DFT results

zinc monouranate [P2_1/c, monoclinic] was studied in DFT (r2SCAN), where its magnetic moment per formula unit equals 0.00 μB.
Ti2VO4 (titanium vanadium oxide) [Fdd2, orthorhombic] was studied in DFT (r2SCAN) (remark: doubtful), where its magnetic moment equals 1.00 μB per formula unit.
MnFePt4Al2 intermetallic [R-3m, rhombohedral] was studied in DFT (PBEsol) (remark: another spin order may be lower), where its net magnetic moment equals 7.38 μB/formula unit.
Ta2Ru [I4/mmm] was studied in DFT (r2SCAN), where its total magnetic moment per formula unit equals 0.20 μB.